DFT results

Compound, Space group, Theory, Result
TiZnO3, P21/c, r²SCANh, conventional cell volume (40 atoms) 402.8 Å³
Co2HfGa, Fm-3m, r2SCAN, conventional cell volume 218.2 Å³; number of atoms in the cell 16
SnCuAg2, P3m1, PBEsol, conventional cell volume 70.11 Å³; number of formula units Z 1; volume per atom 17.53 Å³
V4MgO8, P-1, r²SCAN+U, conventional cell volume 144.0 Å³; number of atoms in the cell 13; volume per atom 11.08 Å³
orthorhombic RuScSi, -, r2SCAN, conventional cell volume (Z = 4) 191.4 Å³; volume per atom 15.95 Å³
Sn4CdMgO6, P3m1, CHGNet 0.3.0 (machine-learned potential), conventional cell volume (12 atoms) 219.6 Å³
LuYPSbO8, I-4m2, SevenNet-0+D3(BJ) (machine-learned potential), conventional cell volume 315.4 Å³; number of formula units Z 2
Pt3PdCo4, I4/mmm, MACE-MPA-0 (machine-learned potential), conventional cell volume (Z = 2) 215.7 Å³
Al3Ta2, P4/m, PET-OMat-S (machine-learned potential), conventional cell volume 164.8 Å³; number of atoms in the cell 10; volume per atom 16.48 Å³
Bi4Zn2Sr3, C2/m, r2SCAN, conventional cell volume 575.1 Å³; number of formula units Z 2; volume per atom 31.95 Å³
Sn2Ni6Y, P6mm, r2SCAN, conventional cell volume 267.3 Å³; number of formula units Z 2
SnCu5, R32, PBEsol, "conventional cell volume (hexagonal axes, Z = 3) 233.2 Å³"
YTe, P-6m2, PBE, conventional cell volume 58.86 Å³; number of atoms in the cell 2
SnCdSe, Cmme, r2SCAN, conventional cell volume 315.2 Å³; number of formula units Z 4; volume per atom 26.27 Å³
CoZnSe2, I-42d, r²SCAN+rVV10, conventional cell volume 346.9 Å³; number of formula units Z 4
RhCuTi3Zr3Hf4, R3m, SOGGA, "conventional cell volume (hexagonal axes, Z = 3) 678.1 Å³; volume per atom 18.84 Å³"